{"compound": "bct In(110)/hexagonal GaN(11-20), fit 2", "method": "r²SCAN+rVV10", "remark": "this method failed a lab check: work of separation", "work of separation [J/m²]": 1.31}